With r2SCAN, we obtain for CaLa4Y15 [P4/mmm] a number of electrons outside the atoms per formula unit of 0.71. With r2SCAN, we obtain for GaPd2Ca6 [Immm] a number of electrons outside the atoms per formula unit of 0.32.